Y2CoNi4Ge3 (P-4m2)
functional: DFT (PBEsol)
density of states within about 0.2 eV of the Fermi level: 0.863 states/eV per atom
spin polarisation near the Fermi level: -26.45 %
largest spin moment on one atom: 1.566 μB

chalcopyrite AgAlSe2 (I-42d), (1 0 2) facet, Se termination above Ag2Al2Se2, from the bulk band edges
functional: r2SCAN meta-GGA
surface electron affinity: 4.24 eV

MgZn3S2Te2 (C2)
functional: r2SCAN meta-GGA
mean distance from Mg to its 4 nearest neighbours: 2.610 Å
mean distance from Zn to its 4 nearest neighbours: 2.503 Å

LaYRhPt (Amm2)
functional: r2SCAN meta-GGA
elastic constant (C11): 119 GPa
elastic constant (C12): 88.9 GPa
elastic constant (C13): 95.1 GPa
elastic constant (C22): 115 GPa
elastic constant (C23): 60.5 GPa
elastic constant (C33): 145 GPa

ZrPd2Si2 (I4/mmm)
functional: r2SCAN meta-GGA
superconducting temperature at other mu star (0.10): 2.2 K
superconducting temperature at other mu star (0.16): 0.78 K

PtO2N2 (R-3m), C replacing O (CO)
functional: r2SCAN+rVV10 with HSE06 band edges
remark: further charges may be stable
emission width at 300 K (hole capture at charge -1): 0.45 eV

ScAu5 (Cmmm)
functional: r2SCAN meta-GGA
mean Bader charge (Sc): 1.75 e
mean Bader charge (Au): -0.35 e

Ir5Ge7 (I4mm)
functional: r2SCAN meta-GGA
bulk modulus: 188 GPa

BaTc(PO4)2 (C2/m)
functional: r2SCAN meta-GGA
magnetic moment: 0.00 μB per atom

skutterudite Co2Ge3S3 (R-3)
functional: HSE06 hybrid DFT
calculated band gap: 1.19 eV

CuMnTeO6 (P42nm)
functional: r2SCAN+U
vibrational free energy (50 K): 71 meV/atom
vibrational free energy (100 K): 70 meV/atom
vibrational free energy (200 K): 63 meV/atom
vibrational free energy (298 K): 49 meV/atom
vibrational free energy (600 K): -28 meV/atom
vibrational free energy (1000 K): -185 meV/atom

NiPd3Sn6 (P2_1/c)
functional: r2SCAN meta-GGA
states at Fermi level with spin-orbit coupling: 0.38 per eV per atom